## orthorhombic CoMo2Pt [No. 25]
PBEsol results
volume of the conventional unit cell (Z = 1): 55.19 Å³

## rhombohedral CuLaSe3 [No. 167]
LDA results
unit cell volume (hexagonal axes): 631.3 Å³
number of atoms in the cell: 30
volume per atom: 21.04 Å³

## Ag5BiO5 [C2/m]
r2SCAN results
cell volume V (Z = 2): 320.5 Å³

## cubic AlCuPtRu [No. 216]
HSE06 results
remark: doubtful
cell volume V (Z = 4): 225.3 Å³

## hexagonal C2Zr3 [No. 194]
PBE results
volume of the unit cell: 160.7 Å³
number of atoms in the cell: 10
volume per atom: 16.07 Å³

## tetragonal HfSi2Ta [No. 123]
r2SCAN results
cell volume (4 atoms): 64.38 Å³
volume per atom: 16.10 Å³

## Cs2FeS2O8 [R-3m]
PBE+U results
cell volume (hexagonal axes, Z = 3): 664.2 Å³
volume per atom: 17.03 Å³

## ScHfZrTi5 [Amm2]
r2SCAN results
cell volume: 311.5 Å³
number of formula units Z: 2
volume per atom: 19.47 Å³

## tetragonal HfSe4Zn2 [No. 121]
SevenNet-0 (machine-learned potential) results
cell volume V: 379.7 Å³
number of formula units Z: 2

## ScTe [P-6m2]
MACE-MPA-0 (machine-learned potential) results
conventional cell volume (Z = 1): 50.62 Å³

## tetragonal AgFeZr4 [No. 124]
PBEsol results
unit cell volume (Z = 2): 231.6 Å³
volume per atom: 19.30 Å³

## tetragonal PdPt6W [No. 123]
r2SCAN results
unit cell volume (8 atoms): 121.7 Å³

## monoclinic MgMo2O8Zn [No. 3]
PET-OMAD-S (machine-learned potential) results
volume of the conventional unit cell (12 atoms): 130.4 Å³

## orthorhombic CuF4KRb [No. 63]
r2SCAN results
cell volume: 448.3 Å³
number of atoms in the cell: 28

## orthorhombic AgScSeSrTe2 [No. 63]
HSE06 results
unit-cell volume (24 atoms): 655.8 Å³

## trigonal MgS4Zn3 [No. 156]
LDA+U results
unit cell volume: 155.6 Å³
number of atoms in the cell: 8